monoclinic Pd2TiO6 (space group No. 10) | r2SCANh | unit cell volume (Z = 2): 186.7 Å³
cubic ScZn4Al (space group No. 216) | DFT-r2SCAN | volume of the unit cell (Z = 4): 379.3 Å³ | volume per atom: 15.80 Å³
cubic Bi12SnO20 (space group No. 197) | DFT-r2SCAN | volume of the conventional unit cell: 1080 Å³ | number of formula units Z: 2 | volume per atom: 16.36 Å³
orthorhombic Nb4W2AuHg (space group No. 51) | DFT-r2SCAN | volume of the conventional unit cell (16 atoms): 281.8 Å³
rhombohedral Pb4SSe2Te (space group No. 160) | DFT-HSE06 | unit cell volume (hexagonal axes, 24 atoms): 716.4 Å³
monoclinic LaSb3S6 (space group No. 11) | r2SCAN+rVV10 | cell volume V: 511.2 Å³ | number of atoms in the cell: 20
orthorhombic Fe2As (diiron arsenide) (space group No. 57) | DFT-r2SCAN | conventional cell volume (12 atoms): 159.4 Å³
rhombohedral LaPdCu2 (space group No. 160) | DFT-PBEsol | volume of the conventional unit cell (hexagonal axes): 224.7 Å³ | number of formula units Z: 3